First-principles data

When Cd substituting for In (4-fold site) in Au2CuIn2Sn (P-4m2) (1 in 8) is calculated with PBEsol, the substitution energy E_sub is 0.29 eV.
When Cd incorporated on the Al sublattice in orthorhombic Al₂MnO₈W (Cmmm, orthorhombic) (1 in 4) is calculated with PBEsol, the substitution energy E_sub is 6.59 eV.
We ran PET-OMat-S+D3(BJ) (machine-learned potential) on Hg incorporated on the Zn sublattice in monoclinic As₃SbSn₂Zn₂ (C2, monoclinic) (1 in 8) and found that its substitution energy E_sub is 0.69 eV.
When Mo substituting for Mg in MgCu2SiS4 (Pmn21) (1 in 4) is calculated with r2SCAN+D3(BJ)-ATM, the substitution energy E_sub is 4.28 eV.
When Sb incorporated on the Te sublattice (next to 3 Hg and 1 Zn) in orthorhombic HgTe₂Zn (Pmn2₁, orthorhombic) (1 in 16) is calculated with SevenNet-l3i5 (machine-learned potential), the substitution energy E_sub is 0.50 eV.
When Hf substituting for V (next to 8 V) in V8Rh (I4/mmm) (1 in 24) is calculated with r2SCAN, the substitution energy E_sub is 0.98 eV.
We ran HSE06 on Cr incorporated on the Si sublattice (site 1 of 2) in trigonal Pt₂Si (diplatinum silicide) (P31m, trigonal) (1 in 9) (remark: doubtful) and found that its substitution energy E_sub is 2.83 eV.
When Rh substituting for Ru in Y5Ru2O12 (C2/m) (1 in 4) is calculated with HSE06, the substitution energy E_sub is 1.23 eV.
When Nb incorporated on the Ta sublattice in tetragonal AlGeTa₄ (P4/mcc, tetragonal) (1 in 16) is calculated with optPBE-vdW (remark: doubtful: it includes the strain energy of another functional's geometry), the substitution energy E_sub is -0.11 eV.
When Y incorporated on the Ti sublattice in cubic perovskite strontium titanate (1 in 8) is calculated with r2SCAN+rVV10, the substitution energy E_sub is 3.75 eV.
We ran HSE06 on Au incorporated on the Cd sublattice in tetragonal AgCdCuSiTe₄ (I4̄, tetragonal) (1 in 5) and found that its substitution energy E_sub is 1.30 eV.
We ran SevenNet-l3i5 (machine-learned potential) on Ga incorporated on the Ca sublattice (6-fold site) in hexagonal Ca₅Ir₃O₁₂ (P6̄2m, hexagonal) (1 in 10) and found that its substitution energy E_sub is 3.56 eV.
When Mg substituting for In (12-fold site) in LaFeIn5 (P4/mmm) (1 in 20) is calculated with r2SCAN+rVV10 (remark: not the ground state), the substitution energy E_sub is 0.25 eV.
When Co substituting for Ir in LaIrSiP (P4/nmm) (1 in 8) is calculated with HSE06, the substitution energy E_sub is 1.71 eV.
When Al incorporated on the Ga sublattice (site 2 of 2) in monoclinic As₂Ga₃InSb₂ (C2, monoclinic) (1 in 12) is calculated with PBEsol, the substitution energy E_sub is -0.12 eV.
When Sc substituting for V in WVS4 (P-3m1) (1 in 6) is calculated with rVV10, the substitution energy E_sub is -0.52 eV.
We ran SevenNet-0 (machine-learned potential) on K incorporated on the Cs sublattice in monoclinic Br₂Cs₂I₄Ta (C2/m, monoclinic) (1 in 8) and found that its substitution energy E_sub is 0.39 eV.
When As incorporated on the Sb sublattice in hexagonal Ca₃NSb (P6₃/mmc, hexagonal) (1 in 6) is calculated with MACE-MPA-0 (machine-learned potential), the substitution energy E_sub is 0.38 eV.
When Ag incorporated on the Mg sublattice (11-fold site) in hexagonal Mg₃Pt₂Sn₂ (P6₃/mmc, hexagonal) (1 in 18) is calculated with r2SCAN, the substitution energy E_sub is 0.47 eV.
We ran r2SCAN+D3(BJ) on Sb substituting for Ti in Ti2GaN (P63/mmc) (1 in 16) and found that its substitution energy E_sub is 5.12 eV.
We ran LDA on Hf incorporated on the Sb sublattice in rhombohedral Sb₂SnTe₄ (R3̄m, rhombohedral) (1 in 8) (remark: doubtful: it includes the strain energy of another functional's geometry) and found that its substitution energy E_sub is -1.11 eV.
When As incorporated on the Ti sublattice in ecandrewsite (zinc metatitanate) (1 in 8) is calculated with PET-OMat-S (machine-learned potential), the substitution energy E_sub is 6.10 eV.
When Re incorporated on the Ga sublattice (site 2 of 2) in monoclinic gallium(III) sulfide (Cc, monoclinic) (1 in 12) is calculated with WC (remark: doubtful: it includes the strain energy of another functional's geometry), the substitution energy E_sub is 3.36 eV.
When Hf incorporated on the Ir sublattice in Cu3Au-type Ir₃Nb (1 in 24) is calculated with HSE06, the substitution energy E_sub is 0.95 eV.
We ran r2SCAN+D3(BJ)-ATM on Sn incorporated on the Ge sublattice in lithium niobate-type zinc metagermanate (1 in 8) and found that its substitution energy E_sub is 0.02 eV.
When Rh incorporated on the Mg sublattice in cubic magnesium peroxide (1 in 8) is calculated with MACE-MPA-0 (machine-learned potential), the substitution energy E_sub is 3.41 eV.
We ran PBEsol on Cd incorporated on the In sublattice in D022 InPd₃ (1 in 8) and found that its substitution energy E_sub is 0.78 eV.
When Pb incorporated on the Ga sublattice (site 2 of 5) in monoclinic As₄Ga₅Sb (Cm, monoclinic) (1 in 15) is calculated with AM05 (remark: doubtful: it includes the strain energy of another functional's geometry), the substitution energy E_sub is 1.38 eV.
When Bi incorporated on the Te sublattice (site 4 of 5) in triclinic Hg₅SeTe₅Zn (P1, triclinic) (1 in 15) is calculated with r2SCAN+SOC (remark: doubtful: it includes the strain energy of another functional's geometry), the substitution energy E_sub is 1.29 eV.
When Nb incorporated on the Ta sublattice in cubic Ta₃W₅ (Im3̄m, cubic) (1 in 12) is calculated with r2SCAN+SOC (remark: doubtful: it includes the strain energy of another functional's geometry), the substitution energy E_sub is 0.15 eV.
We ran r2SCAN on Se incorporated on the As sublattice (next to 4 In) in rhombohedral AlAsIn₃P₃ (R3m, rhombohedral) (1 in 6) and found that its substitution energy E_sub is 0.46 eV.
We ran r2SCAN+rVV10 on B incorporated on the Si sublattice in wurtzite-stannite copper zinc silicon selenide (1 in 4) and found that its substitution energy E_sub is 1.06 eV.